BaZnOS (Cmcm)
functional: DFT-r2SCAN
conventional cell volume (Z = 4): 312.5 Å³

TiNb (Cmmm)
functional: PET-MAD-S 1.6 (machine-learned potential)
remark: doubtful: it relaxed to a cell whose proportions differ from the given one's by over 8%
conventional cell volume: 70.87 Å³
number of atoms in the cell: 4

Ca2AuN (Cmcm, no. 63)
functional: DFT-r2SCAN
conventional cell volume (Z = 4): 313.8 Å³
volume per atom: 19.61 Å³

Hf4Fe3Ir (P4/mmm)
functional: DFT (LDA)
conventional cell volume (Z = 1): 120.1 Å³

SrIrPdGa$_{2}$ (I$\bar{4}$m2)
functional: SOGGA
conventional cell volume (Z = 2): 187.6 Å³

Sn$_{3}$HgS$_{4}$ (P$\bar{4}$3m)
functional: PET-OMAD-S (machine-learned potential)
conventional cell volume (8 atoms): 247.6 Å³

TiRuTeO$_{7}$ (P2$_{1}$/c)
functional: r²SCAN+rVV10
conventional cell volume: 430.0 Å³
number of atoms in the cell: 40

ZrSiC$_{2}$ (Cm)
functional: DFT-r2SCAN
conventional cell volume (16 atoms): 206.3 Å³

AlIn$_{3}$GaP$_{5}$ (Pm)
functional: MACE-MPA-0+D3(BJ) (machine-learned potential)
conventional cell volume: 471.3 Å³
number of formula units Z: 2
volume per atom: 23.56 Å³

Cd$_{4}$Sn$_{4}$SeS$_{5}$Te$_{2}$ (I4mm)
functional: DFT-PBEsol
conventional cell volume: 769.7 Å³
number of formula units Z: 2

Mg5InSi (P4/mmm)
functional: DFT-r2SCAN
conventional cell volume: 154.3 Å³
number of atoms in the cell: 7

ordered Sc$_{0.5}$In$_{0.5}$N (Cm)
functional: DFT-r2SCAN
conventional cell volume (24 atoms): 289.9 Å³

HfIr$_{3}$Co$_{3}$As$_{4}$ (Amm2)
functional: DFT-PBE
conventional cell volume: 320.0 Å³
number of formula units Z: 2

K$_{3}$TaNbSbO$_{9}$ (Amm2)
functional: DFT-PBEsol
conventional cell volume: 378.9 Å³
number of atoms in the cell: 30

Cs3O4F (I4/mmm)
functional: HSEsol
conventional cell volume: 367.5 Å³
number of atoms in the cell: 16

TiVRuAl (F$\bar{4}$3m)
functional: DFT-r2SCAN
conventional cell volume: 231.7 Å³
number of formula units Z: 4